Simulation summary

Crystal & Symmetry & System & Functional & Remark & Result \\
\hline
Hf2CuGe2PS & P4/nmm & - & r2SCAN meta-GGA & - & cell volume per atom 16 Å³ per atom \\
Cu2CdGeSeS3 & Cm & - & r2SCAN meta-GGA & - & Pugh's ductility index (B/G) 2.59; P-wave velocity VP 4.76 km s⁻¹; shear wave velocity 2.40 km s⁻¹; Debye-averaged speed of sound 2.69 km s⁻¹; TD 293 K; minimum phonon thermal conductivity 0.71 W/(m K) \\
aluminum titanium oxide (AlTi3O8) & C2/m & - & r2SCAN+U & - & enthalpy of formation -3.1 eV/atom \\
C3H6N8O & P21/c & - & r2SCAN+rVV10 & - & energy above hull (E_hull) 209 meV per atom; cohesive energy per atom 4.47 eV/atom; volumetric mass density 1.71 g/cm3 \\
gallium aluminum selenide (GaAlSe3) & Cc & - & r2SCAN+rVV10 and r2SCAN & - & frequency of the strongest IR mode 407 cm^-1; integrated intensity of the strongest infrared absorption band 255 km/mol; total IR intensity 1399 km/mol; highest polar LO phonon frequency 430 cm^-1 \\
Tl2SbF7 & P-1 & - & a learned potential, on a structure that the potential relaxed and DFT didn't & - & mean atomic volume of the structure optimised with a machine-learned potential and not with DFT 17.86 Å³ per atom; ΔEf with both energy and relaxation from an ML potential instead of DFT -2.252 eV/atom; MLIP energy above competing phases (MLIP-relaxed structure, no DFT relaxation) 1 meV per atom \\
AlInAs2(112) [zincblende (110)] covered by AlGaAs2(112) [zincblende (110)], fit 2 & - & - & r2SCAN+rVV10 & - & ideal work of separation 1.72 J/m2; closest atomic contact across the interface 2.45 angstrom; interface dipole energy 0.11 eV \\
LaTiO2N & I212121 & - & r2SCAN meta-GGA & - & cell volume per atom 12 Å³ per atom \\
MnPd2 & Pnma & Mn and Pd on each other's sites, charge: 0 & r2SCAN meta-GGA & - & site-exchange energy for two neighboring atoms 0.58 eV \\
Na5NpO6 & C2/m & holes & r2SCAN+SOC & The undoped crystal's own electrons and holes change the coefficient by 10 μV/K or more up to 10¹⁹ per cm³ at 900 K, and the second set's often at heavier doping and lower temperature too. Those values hang on the gap, and on giving electrons and holes the same relaxation time. r2SCAN usually makes a gap too narrow. HSE06 gives these bands a gap of 2.94 eV; The holes are so heavy that they may hop rather than move in bands, which the calculation assumes & maximum power factor divided by relaxation time at 300 K 7.8 ×10¹⁰ W/(m K² s); maximum power factor divided by relaxation time at 600 K 6.7 ×10¹⁰ W/(m K² s); maximum power factor divided by relaxation time at 900 K 5.9 ×10¹⁰ W/(m K² s) \\
PdGeSbO6 & C2/c & - & r2SCAN shifted to the HSE06 gap & - & refractive index at 589 nm in a direction 26° from the a axis 3.04; refractive index along the b axis at 589 nm 3.22; refractive index (589 nm, 25° from c) 3.49 \\
diamond(100)/Ag3In interface & - & - & r2SCAN meta-GGA & - & interface energy E_int 4.68 J/m2 \\